DFT results

Rb$_{6}$AlSb$_{3}$ [P2$_{1}$/m, monoclinic] by r2SCAN+rVV10 → frequency of the softest optical mode at the Brillouin-zone center 27 cm⁻¹, highest Γ-point phonon frequency including LO–TO splitting 339 cm⁻¹
Hf$_{3}$WAl$_{2}$C$_{2}$ [P3m1, trigonal] by GGA-PBE → mean atomic volume 16 A^3/atom
Y$_{2}$RuGa$_{6}$ [Fm-3m, cubic] by PBEsol, harmonic → PBEsol frequency of the lowest zone-center optical mode (imaginary given as negative) 102 cm⁻¹, highest Γ-point phonon frequency without LO-TO splitting (PBEsol) 260 cm⁻¹, min ω$_{ph}$(q) over cell-doubling q (PBEsol, < 0 if imaginary) -28 cm⁻¹, largest imaginary phonon frequency from PBEsol (shown as negative, 0 if none) -28 cm⁻¹, highest phonon frequency calculated with PBEsol 274 cm⁻¹
MoWN$_{2}$ [P-6m2, hexagonal] by GGA-PBEsol → D(E) averaged from about 0.2 eV below to about 0.2 eV above E$_{F}$ 0.514 states/eV per atom, average electron speed at the Fermi level 6.389 10⁵ m/s, Drude plasma energy ħω_p averaged over directions 7.817 eV, basal-plane Drude plasma energy ħω_p 7.393 eV, c-axis Drude plasma frequency 8.602 eV, bulk resistivity × MFP, directional mean 5.514 10⁻¹⁶ Ω m²
Lu [P63/mmc], at 1 GPa by PET-OMAD-S (machine-learned potential) → bulk modulus B$_{0}$ 51 GPa; vs experimental value: Lu (P63/mmc) at ambient pressure: bulk modulus = 48 GPa (293 K, adiabatic)
SnS grown at 300 °C (anion share 1) with Tl at a doping level of 10^18.75 cm⁻³ by r2SCAN → log10 p (cm^-3) 19.47, log₁₀ of the solute saturation concentration in cm⁻³ 19.92, supersaturation of the dopant -0.208 eV
Bi$_{2}$Hf$_{2}$S$_{7}$ [P-3m1, trigonal] by r2SCAN+rVV10 → magnetic moment per atom 0.0 μ_B/atom
1T-CrTe2 [P-3m1], sheet, 1 layer by r2SCAN+rVV10 → energy of cleavage 0.5 J/m2
Al6P5As [P3m1] by GGA-PBE → theoretical min. direct gap 2.251 eV
TaO2Br [Cmcm] by r2SCAN, of the electrons alone, at long wavelengths → birefringence 0.296, index of refraction (n) 2.240
iron pyrite (FeS$_{2}$) by GGA-PBEsol → Poisson's ratio (Hill) 0.175, longitudinal sound velocity v$_{l}$ (polycrystalline) 8.551 km/s, transverse acoustic velocity v$_{T}$ in polycrystalline form 5.369 km/s, Debye temperature from elastic wave velocities 756.1 K; vs experimental value: Poisson's ratio = 0.137 (pyrite), longitudinal speed of sound = 7.9 km/s (pyrite, mean value for mineral), transverse speed of sound = 5.45 km/s (pyrite), Debye temperature = 645 K (from Debye-type fit to thermal expansion)
Ag$_{5}$Fe$_{3}$O$_{8}$ [R-3m, rhombohedral] by r2SCAN+U → magnetic moment per atom 0.0 μ_B/atom